formula	symmetry	system	method	result
cubic AlMn	Pm-3m	biaxially strained by +1% in the (111) plane	SevenNet-l3i5 (machine-learned potential)	energy relative to the unstrained structure 1.932 meV per atom; average in-plane normal stress (+ tensile, − compressive) 2.344 GPa
monoclinic Ba6S5Te	C2/m	strained +6.75% in shear between [001] and [010]	DFT (PBEsol)	energy relative to the unstrained structure 11.54 meV per atom; τ 1.640 GPa
cubic F6PdTl2	Fm-3m	uniaxial strain ∥ [110]: -0.75%	DFT (PBEsol)	energy relative to the unstrained structure 0.058 meV per atom; uniaxial stress (tension positive) -0.139 GPa
tetragonal Pb3SeSnTe3	P4/mmm	biaxially strained by +2% in the (001) plane	GFN1-xTB (tight binding)	energy relative to the unstrained structure 20.89 meV per atom; average in-plane normal stress (+ tensile, − compressive) 5.697 GPa